## FeSi-type RuSi
PBEsol results
cell volume V: 103.1 Å³
number of atoms in the cell: 8

## AgInTe$_{2}$ (R3m)
PET-MAD-S 1.6 (machine-learned potential) results
unit-cell volume (hexagonal axes, 12 atoms): 409.6 Å³

## LaSi$_{2}$ (I4/mmm)
PET-OMat-S (machine-learned potential) results
volume of the unit cell: 153.4 Å³
number of formula units Z: 2

## Al$_{4}$CO$_{2}$S$_{2}$ (Cmc2$_{1}$)
HSE06 results
volume of the conventional unit cell (36 atoms): 587.5 Å³